{"formula": "Hf2GaC", "sg": "R3m", "case": "Sn substituting for Ga, 1 in 7", "xc": "r²SCAN+SOC", "remark": "doubtful: it includes the strain energy of another functional's geometry", "substitution energy [eV]": -0.15}
{"formula": "largely disordered Be3Sc on amorphous ZrO2 with 7 O/nm² between them", "xc": "r²SCAN", "remark": "a learned potential made the glass", "Φm,vac (separated metal slab) [eV]": 3.301}
{"formula": "V3B4", "sg": "Immm", "xc": "r²SCAN", "plasma energy ħω_p [eV]": 5.0, "root mean square electron velocity on the Fermi surface [×10⁶ m/s]": 0.46, "logarithmic average phonon frequency ω_log [meV]": 43, "α²F(ω)/ω-weighted RMS phonon energy [meV]": 51, "Eliashberg function moment 2∫ω α²F(ω) dω [meV²]": 720, "energy below which phonons contribute 50% of the EPC constant λ [meV]": 38}
{"formula": "La2NiPtN", "sg": "P4/mmm", "xc": "r²SCAN", "bare Drude plasma energy [eV]": 4.24, "lowest unscreened intraband plasma energy over electric-field directions [eV]": 3.99, "energy of the lowest-lying plasmon [eV]": 7.87, "percentage of solar radiation absorbed by an opaque slab [%]": 49, "visible light transmission (VLT) through a 10 nm film [%]": 32, "hyperbolic spectral bandwidth Δ(ħω) [eV]": 0.00}
{"formula": "InGaPAs", "sg": "P3m1", "case": "under biaxial strain of +1.6% in the (10-10) plane, other dimensions fixed", "xc": "r²SCAN", "remark": "without LO-TO splitting", "highest phonon wavenumber at q = 0 (without LO–TO splitting) [cm⁻¹]": 347}
{"formula": "GdYP2", "sg": "R-3m", "xc": "r²SCAN", "Gd magnetic moment [μB]": 7.01, "P magnetic moment [μB]": -0.06}
{"formula": "Mg2AgGaTe4", "sg": "I-42m", "case": "+4.5% uniaxial deformation along [001]", "xc": "GGA-PBEsol", "remark": "without LO-TO splitting", "highest phonon wavenumber at q = 0 (without LO–TO splitting) [cm⁻¹]": 262}
{"formula": "Sr6Se5", "sg": "C2/m", "xc": "HSE", "calculated smallest direct band-gap energy Eg,dir [eV]": 0.78, "calculated band gap including spin-orbit coupling [eV]": 0.71}
{"formula": "Cs2LiGdI6", "sg": "Fm-3m", "xc": "r²SCAN+rVV10", "Cs 5p PDOS per atom integrated over occupied states": 6.0, "DOS-weighted average of E − E_VBM over occupied Cs 5p states [eV]": -7.49, "Gd 5d PDOS per atom integrated over occupied states": 1.9, "Gd 4f PDOS per atom integrated over occupied states": 7.1, "DOS-weighted average of E − E_VBM over occupied Gd 4f states [eV]": -4.54, "I 5p PDOS per atom integrated over occupied states": 5.5}
{"formula": "cubic zirconium(IV) molybdate", "sg": "P2_13", "xc": "r²SCAN", "bulk elastic modulus [GPa]": 87, "experiment": "ZrMo2O8 (ε): bulk modulus 74 GPa"}
{"formula": "SrMg2P2(11-20) surface", "sg": "P-3m1", "case": "10.7-Å-thick slab", "xc": "HSE", "VBM depth below vacuum [eV]": 4.66}
{"formula": "Sc2ZrN3", "sg": "I4/mmm", "xc": "GGA-PBEsol", "E_form [eV/atom]": -2.07}